crystal & symmetry & system & method & result \\
\hline
MnO2 & I41/amd & element: Li & r²SCAN+U & mean binding energy of lithium atoms occupying interstitial voids 3.48 eV per atom; average lithium insertion voltage 3.48 V; volumetric strain ΔV/V0 due to filling with Li 8.9 %; inserted Li per f.u. 0.5; ΔE vs. competing phases (Li-filled host) 86 meV per atom \\
NiAg3Cl8 & R-3 & element: Li & r²SCAN+U & mean binding energy of lithium atoms occupying interstitial voids 3.84 eV per atom; average lithium insertion voltage 3.84 V; volumetric strain ΔV/V0 due to filling with Li 6.6 %; inserted Li per f.u. 3 \\
MgFeF6 & P42nm & element: Li & DFT-r2SCAN & mean binding energy of lithium atoms occupying interstitial voids 6.19 eV per atom; average lithium insertion voltage 6.19 V; volumetric strain ΔV/V0 due to filling with Li -0.4 %; inserted Li per f.u. 1; ΔE vs. competing phases (Li-filled host) -7 meV per atom \\